| formula | functional | remark | gate electrode EWF [eV] |
|---|---|---|---|
| zirconia with a RuSb metal gate | r²SCAN | a learned potential made the glass; this method failed a lab check: effective work function on HfO₂ | 4.812 |
| zirconia with an Ag3W metal gate | r²SCAN | a learned potential made the glass; this method failed a lab check: effective work function on HfO₂ | 3.988 |